Simulation summary

Q: What does r²SCAN+rVV10 shifted to the HSE06 gap give for InBr2 in Pnna?
A: The refractive index extrapolated to infinite wavelength is 2.04, the high-frequency relative permittivity is 4.14, the index of refraction n for 589 nm light is 2.13, the long-wavelength birefringence is 0.047, the Δn(589 nm) is 0.059 and the Vd is 13.

Q: What does r²SCAN+rVV10 shifted to the HSE06 gap give for monoclinic rubidium barium niobium selenide (RbBaNbSe4) in P21/m?
A: The refractive index extrapolated to infinite wavelength is 2.34, the high-frequency relative permittivity is 5.48, the index of refraction n for 589 nm light is 2.57, the long-wavelength birefringence is 0.088, the Δn(589 nm) is 0.135 and the direct absorption edge (α = 1 μm⁻¹) is 2.79 eV.

Q: What does r²SCAN shifted to the HSE06 gap give for trigonal Tb2O2S in P-3m1?
A: The refractive index extrapolated to infinite wavelength is 2.17, the high-frequency relative permittivity is 4.69, the index of refraction n for 589 nm light is 2.22, the long-wavelength birefringence is 0.002, the Δn(589 nm) is 0.000 and the Vd is 30.

Q: What does r²SCAN shifted to the HSE06 gap give for Rb3PbMg2F9 in P-3m1?
A: The refractive index extrapolated to infinite wavelength is 1.53, the high-frequency relative permittivity is 2.35, the index of refraction n for 589 nm light is 1.55, the long-wavelength birefringence is 0.003, the Δn(589 nm) is 0.002 and the Vd is 58.